- zinc-blende SiGe in F-43m: PET-OMat-S (machine-learned potential) cell volume 175.6 Å³, number of formula units Z 4
- Ti4CN3 in Pm-3m: revPBE unit cell volume 78.93 Å³, number of atoms in the cell 8
- C7H5P in Pc: r²SCAN+D3(BJ) cell volume 309.0 Å³, number of formula units Z 2
- LiVMoO6 in R3: r²SCAN+rVV10 conventional cell volume (hexagonal axes) 290.5 Å³, number of formula units Z 3
- Ni2AgAl3 in P4/mmm: HISS volume of the unit cell (6 atoms) 79.01 Å³, volume per atom 13.17 Å³
- danburite (CaSi2B2O8): DFT-r2SCAN unit cell volume 545.5 Å³, number of atoms in the cell 52
- AcBr2F in P63/mmc: r²SCAN+rVV10 conventional cell volume (8 atoms) 230.1 Å³, volume per atom 28.76 Å³
- WReO6 in Fm-3m: DFT-PBEsol unit cell volume (Z = 4) 434.5 Å³, volume per atom 13.58 Å³
- Fe2RuNiB2 in Fmm2: PET-OMat-S (machine-learned potential) conventional cell volume (Z = 4) 231.7 Å³, volume per atom 9.654 Å³
- antiperovskite Li3OBr in Pm-3m: r²SCAN+D4 cell volume V 61.15 Å³, number of formula units Z 1
- YNb in P-6m2: DFT-PBEsol cell volume (Z = 1) 44.99 Å³, volume per atom 22.49 Å³
- BaSrCu2O4 in P4/mmm: DFT-r2SCAN unit cell volume 112.7 Å³, number of formula units Z 1, volume per atom 14.09 Å³